Simulation summary

According to Boltzmann equation in r2SCAN, with Ca's mass set to 87.6, Ca5Nb4O15 in P-3c1 (temperature: 300, mass of: Ca, mass: 87.6) has a mean relative phonon linewidth at room temperature (BTE, r2SCAN, one element's mass changed) of 4.56 %, a wave-like tunneling fraction of the lattice thermal conductivity at room temperature from the Boltzmann transport equation in r2SCAN with the mass of one element altered of 42.60 %, a Γ<sub>4ph</sub>/Γ<sub>total</sub> of heat-carrying phonons at room temperature (r2SCAN, BTE, mass of one element changed) of 13.7 % and a mean free path Λ<sub>50</sub> at which the normalized cumulative κ<sub>lat</sub> reaches 0.5 (r²SCAN BTE, one element's mass modified, T = 300 K) of 10.6 nm.